r²SCAN+U+rVV10 gives Cs2VBr4Cl2 [Fmmm, no. 69] a magnetic moment per atom of 0.11 μB/atom. DFT (r2SCAN) predicts that Sr3Al2VO9 [P-3m1] has a magnetic moment per atom of 0.00 μB/atom. DFT (r2SCAN) gives Co2Si3 [P-3m1, no. 164] a magnetic moment per atom of 0.00 μB/atom. r²SCAN+U predicts that FeP2TeO8 [P-1] has a magnetic moment per atom of 0.00 μB/atom. r²SCAN+D3(BJ) predicts that VS2 [P63/mmc, no. 194] (same cell size and shape as NbS2) has a magnetic moment per atom of 0.33 μB/atom. r²SCAN+rVV10 gives LiTl2EuCl6 [P21/c, no. 14] a magnetic moment per atom of 0.00 μB/atom. r²SCAN+U predicts that Rb2Mn(SO4)F3 [P21/c, no. 14] has a magnetic moment per atom of 0.00 μB/atom. r²SCAN+rVV10 gives Li3Zr2Ir4Te12 [Pm, no. 6] a magnetic moment per atom of 0.00 μB/atom. DFT (r2SCAN) predicts that FePt3 [I4/mmm] has a magnetic moment per atom of 1.07 μB/atom. Measurements on FePt3 (disordered fcc, Fm-3m) find a saturation moment per atom of 1 μB (disordered by cold working, low temperature). r²SCAN+D3(BJ) gives MoVS3Te [P3m1, no. 156] a magnetic moment per atom of 0.15 μB/atom. r²SCAN+U predicts that K2Cu3(SeO3)4 [P-1, no. 2] has a magnetic moment per atom of 0.00 μB/atom. DFT (r2SCAN) predicts that Ni2RhGa [P4/mmm, no. 123] has a magnetic moment per atom of 0.34 μB/atom. r²SCAN+rVV10 predicts that Pb4SnTe5 [R-3m, no. 166] has a magnetic moment per atom of 0.00 μB/atom. DFT-PBEsol gives a (100) film of FeNi4 (about 7 Å thick ({211} on the underlying cubic axes), with Pt for the outermost Ni) a magnetic moment per atom of 0.99 μB/atom. hybrid DFT (HSE06) predicts that HgZn6O7 [P21, no. 4] has a magnetic moment per atom of 0.00 μB/atom. DFT (r2SCAN) predicts that Sc2SiTe [Cmcm, no. 63] has a magnetic moment per atom of 0.00 μB/atom.